Calculations on 4H-SnS2 in P63mc with MACE-MPA-0+D3(BJ) (machine-learned potential) yield a unit cell volume of 133.1 Å³ and a number of atoms in the cell of 6.

Calculations on TiNbGe4 in F222 with revPBE yield a cell volume of 405.3 Å³, a number of formula units Z of 4 and a volume per atom of 16.89 Å³.

With r2SCAN+rVV10, we obtain for W<sub>7</sub>Se<sub>10</sub>S<sub>12</sub> in P1 a unit cell volume (Z = 1) of 676.0 Å³.

With r2SCAN, we obtain for Mg3Se2S in Cc a unit cell volume (24 atoms) of 600.7 Å³.